compound; space group; method; result
ordered HgSe0.75Te0.25; P3m1; PBE; "unit cell volume 258.4 Å³; number of atoms in the cell 8; volume per atom 32.30 Å³"
Cu4Ti11S24; R-3; HSE06; unit cell volume (hexagonal axes, Z = 3) 2188 Å³
Zn2Rh4Sc2B; I4/mmm; PBEsol; "unit cell volume (Z = 2) 250.5 Å³; volume per atom 13.92 Å³"
TlBiS2; R-3m; SCAN; unit cell volume (hexagonal axes, 12 atoms) 324.8 Å³